Simulation summary

We ran r2SCAN meta-GGA on SrCu2Sn2 in C2/m and found that its magnetic moment is 0.00 μB per formula unit.

We ran DFT (PBE) on HfTi2TaO8 in Pmmm (remark: another spin order may be lower) and found that its total magnetic moment is 0.62 μB per formula unit.

We ran r2SCAN meta-GGA on Al4Si in R-3m and found that its total spin moment per formula unit is 0.00 μB.

When tetragonal YMnGe in P4/nmm, tetragonal is calculated with r2SCAN meta-GGA, the total spin moment is 0.00 μB/formula unit.

When rhombohedral Y₃CrO₆ in R-3, rhombohedral is calculated with r2SCAN+U, the total spin moment is 3.0 μB per formula unit.

We ran DFT (PBE) on hexagonal Y₃FeCu in P6₃/m, hexagonal and found that its net magnetic moment is 0.14 μB per formula unit.

We ran WC on orthorhombic Fe₂Ni₃ in Immm, orthorhombic (remark: another spin order may be lower) and found that its magnetic moment is 7.12 μB per formula unit.

We ran r2SCAN meta-GGA on triclinic Bi₃RhNb₁₁WO₃₆ in P1, triclinic (remark: the magnetic order is undecided) and found that its total spin moment per formula unit is 3.00 μB.

When gupeiite (triiron silicide) is calculated with DFT (PBEsol), the total spin moment per formula unit is 4.7 μB.

We ran optB86b-vdW on trigonal Li₂Cu₂ScTe₄ in P-3m1, trigonal and found that its total spin moment per formula unit is 0.00 μB.

When monoclinic LuOsIrB₂ in C2/c, monoclinic is calculated with r2SCAN meta-GGA, the magnetic moment per formula unit is 0.00 μB.

We ran r2SCAN+SOC on B2 NiMn in Pm-3m and found that its net magnetic moment is 4.82 μB/formula unit.

We ran r2SCAN meta-GGA on tetragonal Ba₃Ni₄P₄H₂ in P4mm, tetragonal and found that its net magnetic moment is 0.00 μB per formula unit.

We ran r2SCANh on ZnAlBO4 in Pnma and found that its total magnetization per formula unit is 0.00 μ_B.

When trigonal W₂Re₂SeTe₇ in P3m1, trigonal is calculated with DFT (PBEsol) (remark: another spin order may be lower), the magnetic moment per formula unit is 1.16 μB.

When hexagonal LaPt₃Be₂ in P6/mmm, hexagonal is calculated with r2SCAN meta-GGA, the total magnetic moment is 0.00 μB/formula unit.

We ran r2SCAN+rVV10 on tetragonal Zn₂GeS₄ in I-4, tetragonal and found that its total magnetic moment is 0.00 μB/formula unit.

We ran r2SCAN+rVV10 on orthorhombic Cs₂Cd₃Te₄ in Ibam, orthorhombic and found that its net moment is 0.00 μB/formula unit.

When monoclinic Sc₄SbS₂ in C2/m, monoclinic is calculated with r2SCAN meta-GGA, the magnetic moment is 0.00 μB per formula unit.

We ran r2SCAN meta-GGA on monoclinic BiRh₃O₆ in C2/m, monoclinic and found that its magnetic moment is 0.00 μB/formula unit.

We ran r2SCAN+rVV10 on trigonal SrGaGeH in P3m1, trigonal and found that its total magnetic moment per formula unit is 0.00 μB.

We ran r2SCAN+rVV10 on RbNaCdTe2 in Cmc21 and found that its magnetic moment per formula unit is 0.00 μB.

We ran r2SCAN meta-GGA on rhombohedral Ba₄PoO₆ in R-3c, rhombohedral and found that its total spin moment is 0.00 μB per formula unit.

When tetragonal SmThGe₂ in I4₁/amd, tetragonal is calculated with r2SCAN meta-GGA (remark: 4f moments left out), the magnetic moment is 0.00 μB/formula unit.